When AgSnSr [Pnma] is calculated with r2SCAN, the energy above hull is 33 meV/atom, the cohesive energy is 3.19 eV/atom, the states at Fermi level is 0.54 per eV per atom, the unenhanced Sommerfeld coefficient is 3.81 mJ/(mol K²), the density is 6.40 g/cm³ and the formation energy with spin-orbit coupling is -0.547 eV/atom.
We ran r2SCAN on Al5Ir6Mg [Immm] and found that its energy above hull is 0.0 meV/atom, its cohesive energy is 6.19 eV/atom, its states at Fermi level is 0.10 per eV per atom, its unenhanced Sommerfeld coefficient is 3.0 mJ/(mol K²), its density is 13.43 g/cm³ and its formation energy with spin-orbit coupling is -0.965 eV/atom.
We ran r2SCAN on Nb2Rh3Ti [Cmmm] and found that its energy above hull is 49 meV/atom, its cohesive energy is 6.20 eV/atom, its states at Fermi level is 0.73 per eV per atom, its unenhanced Sommerfeld coefficient is 10.38 mJ/(mol K²) and its density is 9.75 g/cm³.
When Al2HfTa [P4/mmm] is calculated with r2SCAN, the energy above hull is 106 meV/atom, the cohesive energy is 5.70 eV/atom, the states at Fermi level is 0.52 per eV per atom, the unenhanced Sommerfeld coefficient is 4.92 mJ/(mol K²), the density is 9.81 g/cm³ and the formation energy with spin-orbit coupling is -0.319 eV/atom.
We ran r2SCAN on Sc2Y [Cmcm] and found that its energy above hull is 40 meV/atom, its cohesive energy is 4.02 eV/atom, its states at Fermi level is 0.88 per eV per atom, its unenhanced Sommerfeld coefficient is 6.24 mJ/(mol K²) and its density is 3.56 g/cm³.
When Br4PRa4 [C2/m] is calculated with r2SCAN+rVV10, the energy above hull is 91 meV/atom, the cohesive energy is 3.72 eV/atom, the states at Fermi level is 0.38 per eV per atom, the unenhanced Sommerfeld coefficient is 8.10 mJ/(mol K²), the density is 5.35 g/cm³ and the formation energy with spin-orbit coupling is -1.919 eV/atom.
We ran r2SCAN on CoGaHf [P-62m] and found that its energy above hull is 0.0 meV/atom, its cohesive energy is 5.16 eV/atom, its states at Fermi level is 0.58 per eV per atom, its unenhanced Sommerfeld coefficient is 4.11 mJ/(mol K²), its density is 11.27 g/cm³ and its formation energy with spin-orbit coupling is -0.517 eV/atom.
When LaMnCo2 [R-3m] is calculated with r2SCAN, the energy above hull is 219 meV/atom, the cohesive energy is 4.06 eV/atom, the states at Fermi level is 1.20 per eV per atom, the unenhanced Sommerfeld coefficient is 11.28 mJ/(mol K²) and the density is 6.57 g/cm³.